PET-OMat-S (machine-learned potential) run on Ag1 Al3 Pr1 (I4mm, No. 107) finished: unit cell volume = 208.4 Å³, number of atoms in the cell = 10
PET-OMat-S (machine-learned potential) run on B2 Ga1 N2 P1 (Cm, No. 8) finished: volume of the conventional unit cell (24 atoms) = 322.2 Å³, volume per atom = 13.43 Å³
DFT (r2SCAN) run on O20 Sb12 Ti1 (I23, No. 197) finished: unit-cell volume = 997.3 Å³, number of atoms in the cell = 66
r2SCAN+rVV10 run on Ba1 N2 Zr1 (R-3m, No. 166) finished: unit cell volume (hexagonal axes, 12 atoms) = 189.4 Å³
PET-OMat-S (machine-learned potential) run on Al2AsSb (Cm) finished: unit cell volume = 642.7 Å³, number of atoms in the cell = 24, volume per atom = 26.78 Å³
r2SCAN+rVV10 run on Ge1 Si1 (Pmm2, No. 25) finished: volume of the conventional unit cell = 170.3 Å³, number of atoms in the cell = 8
PET-OMat-S (machine-learned potential) run on Bi1 In2 Se1 (R-3m, No. 166) finished: unit cell volume (hexagonal axes, 12 atoms) = 345.4 Å³, volume per atom = 28.78 Å³
PET-OMat-S (machine-learned potential) run on Mn2SeTe (P-6m2) finished: unit cell volume = 84.79 Å³, number of formula units Z = 1
PET-MAD-S 1.6 (machine-learned potential) run on C3Si7 (R3m) finished: conventional cell volume (hexagonal axes) = 403.0 Å³, number of formula units Z = 3, volume per atom = 13.43 Å³
DFT (r2SCAN) run on Al2 Sc1 Si1 (P4/mmm, No. 123) finished: unit cell volume (Z = 1) = 65.72 Å³, volume per atom = 16.43 Å³
DFT (r2SCAN) run on Cu1 Ga1 Si2 (C2/m, No. 12) finished: unit-cell volume (Z = 16) = 1111 Å³, volume per atom = 17.36 Å³
RPBE run on B4 Ce1 (P4/mbm, No. 127) finished: conventional cell volume (20 atoms) = 213.6 Å³
WC run on hexagonal close-packed Tc finished: cell volume = 28.19 Å³, number of atoms in the cell = 2
r2SCAN+rVV10 run on As1 Se5 (Cm, No. 8) finished: conventional cell volume (12 atoms) = 294.4 Å³, volume per atom = 24.53 Å³
PET-OMat-S+D3(BJ) (machine-learned potential) run on Hg1 S1 (C2, No. 5) finished: cell volume V (Z = 6) = 284.3 Å³
MS0 run on Pb3 S1 Se3 Sn1 (R3m, No. 160) finished: unit cell volume (hexagonal axes) = 671.3 Å³, number of formula units Z = 3
MACE-MPA-0 (machine-learned potential) run on Ge1 Pt7 Si1 (P3m1, No. 156) finished: unit cell volume (9 atoms) = 142.1 Å³
r2SCAN+D4 run on P-AuBr finished: unit-cell volume = 223.2 Å³, number of atoms in the cell = 8, volume per atom = 27.90 Å³
DFT-PBEsol run on Sr2CoIn2O6 (C2/m) finished: unit cell volume (Z = 2) = 328.6 Å³, volume per atom = 14.94 Å³
r2SCAN+rVV10 run on S8 Tl2 U3 (C2/m, No. 12) finished: unit cell volume = 776.4 Å³, number of formula units Z = 2
DFT-PBEsol run on Ga1 In2 P3 (I-4m2, No. 119) finished: cell volume = 281.9 Å³, number of formula units Z = 2
DFT (r2SCAN) run on In1 N1 Zr3 (Cmcm, No. 63) finished: cell volume V (Z = 4) = 370.8 Å³
SevenNet-l3i5 (machine-learned potential) run on C1 N1 Ta1 Ti1 (R3m, No. 160) finished: unit cell volume (hexagonal axes, Z = 3) = 126.5 Å³
SCAN0 run on Te1 Zr1 (I4₁md, No. 109) finished: volume of the conventional unit cell = 189.0 Å³, number of atoms in the cell = 8, volume per atom = 23.63 Å³
hybrid DFT (HSE06) run on Hg1 Mg1 Te2 (P-4m2, No. 115) finished: volume of the conventional unit cell (4 atoms) = 138.1 Å³, volume per atom = 34.52 Å³
r2SCAN+U run on Fe1 Ga1 Mn1 O4 (Imma, No. 74) finished: cell volume = 306.6 Å³, number of formula units Z = 4
MACE-MPA-0 (machine-learned potential) run on N6 Nb3 Ta2 V1 (P3, No. 143) finished: volume of the unit cell (12 atoms) = 133.4 Å³
MACE-MPA-0 (machine-learned potential) run on Co2 Mn1 Pd5 (Pm, No. 6) finished: cell volume V = 115.2 Å³, number of atoms in the cell = 8
r2SCAN+U run on inverse spinel CoFe₂O₄ (Imma, No. 74) finished: unit-cell volume (28 atoms) = 296.2 Å³
DFT (r2SCAN) run on Pb3Sc4O12 (R3) finished: unit cell volume (hexagonal axes) = 708.5 Å³, number of formula units Z = 3, volume per atom = 12.43 Å³
HISS+SOC run on Al1 Cu6 Mg1 (Fm-3m, No. 225) finished: unit-cell volume (Z = 4) = 412.3 Å³
DFT (r2SCAN) run on Ti3VAl2C2 (P3m1) finished: cell volume = 106.2 Å³, number of atoms in the cell = 8, volume per atom = 13.28 Å³